DFT results

Sn2WSiO8 (space group R3m) / DFT (PBEsol) / conventional cell volume (hexagonal axes, 36 atoms) 958.6 Å³
CuHgBeGaTe4 (space group I-4) / r2SCAN+rVV10 / cell volume 438.6 Å³ / number of formula units Z 2
WPt2Cu (space group Pmmm) / r2SCAN+D3(BJ)-ATM / unit-cell volume 57.38 Å³ / number of formula units Z 1 / volume per atom 14.35 Å³
MgCdTe2 (space group I-42d) / DFT (PBEsol) / cell volume 540.6 Å³ / number of formula units Z 4
In19As14Te7 (space group P31m) / r2SCAN+rVV10 / conventional cell volume (Z = 1) 1222 Å³ / volume per atom 30.55 Å³
Ba2Mn3GaGeAs3 (space group P1) / r2SCAN meta-GGA / unit-cell volume (Z = 1) 235.5 Å³
Co2FeGa (space group Fm-3m) / r2SCAN meta-GGA / unit-cell volume 182.1 Å³ / number of atoms in the cell 16
Cs3Ca2H7 (space group I4/mmm) / r2SCAN meta-GGA / cell volume (24 atoms) 522.5 Å³ / volume per atom 21.77 Å³
CuGeSi3As3 (space group R3m) / r2SCAN meta-GGA / volume of the conventional unit cell (hexagonal axes) 499.9 Å³ / number of formula units Z 3 / volume per atom 20.83 Å³
Y6GaAlN8 (space group P3m1) / MACE-MPA-0 (machine-learned potential) / unit cell volume 255.8 Å³ / number of formula units Z 1
CsRb2CoF5 (space group P4/mbm) / PBE+U / unit-cell volume (Z = 2) 385.2 Å³ / volume per atom 21.40 Å³
β-V2N (space group P-31m) / r2SCAN meta-GGA / unit cell volume 92.97 Å³ / number of formula units Z 3
Pd2PtIn (space group I4/mmm) / r2SCAN meta-GGA / unit cell volume (16 atoms) 257.0 Å³
Sc4NbB4O3 (space group P-3m1) / r2SCAN meta-GGA / unit cell volume (12 atoms) 123.6 Å³
CsRbSe3 (space group Cmc2_1) / DFT (PBE) / volume of the unit cell (Z = 4) 762.8 Å³
AuCu3-type ScIn3 (space group Pm-3m) / DFT-LDA / unit cell volume 85.15 Å³ / number of atoms in the cell 4
Ba7PbAl16O32 (space group P3) / r2SCAN0 / unit cell volume 819.3 Å³ / number of atoms in the cell 56
InGaS2 (space group Pmn2_1) / DFT (PBEsol) (remark: doubtful: it relaxed to a cell whose proportions differ from the given one's by over 8%) / unit cell volume 169.5 Å³ / number of formula units Z 2 / volume per atom 21.18 Å³
InAl4P5 (space group Cm) / HSE06 hybrid DFT / unit cell volume 428.6 Å³ / number of formula units Z 2
PbZnSSe (space group P6_3mc) / DFT (PBEsol) / unit-cell volume 221.3 Å³ / number of formula units Z 2
Pt10FeNi (space group P2/m) / PET-OMat-S (machine-learned potential) (remark: not the ground state) / conventional cell volume 183.0 Å³ / number of formula units Z 1
Ga11O15N (space group P1) / r2SCAN meta-GGA / unit cell volume 279.2 Å³ / number of atoms in the cell 27
CuNiAl (space group I4mm) / DFT (PBE) / volume of the conventional unit cell (6 atoms) 72.91 Å³ / volume per atom 12.15 Å³
Ba3Hf2ZrO9 (space group P-3m1) / DFT (PBEsol) / unit-cell volume (Z = 1) 216.8 Å³
ThCoGe2 (space group Cmcm) / r2SCAN meta-GGA / conventional cell volume 300.5 Å³ / number of formula units Z 4 / volume per atom 18.78 Å³
Ca4Ir7As6 (space group Im-3m) / r2SCAN meta-GGA / cell volume 580.4 Å³ / number of atoms in the cell 34
CsYCdI6 (space group P312) / r2SCAN meta-GGA / unit cell volume 458.0 Å³ / number of atoms in the cell 9 / volume per atom 50.89 Å³
AuRhIn2 (space group P4/mmm) / r2SCAN meta-GGA / unit cell volume (4 atoms) 71.92 Å³
TlSbF6 (space group R-3) / MS-B86bl / cell volume V (hexagonal axes) 473.2 Å³ / number of atoms in the cell 24
HfO2 (space group Pca2_1) / MACE-MPA-0+D3(BJ) (machine-learned potential) / cell volume V (Z = 4) 132.8 Å³
InGaAsSb (space group Pmm2) / DFT (PBEsol) / unit cell volume (4 atoms) 113.6 Å³
C (space group R-3m) / DFT-LDA / unit cell volume (hexagonal axes, 12 atoms) 106.4 Å³ / volume per atom 8.864 Å³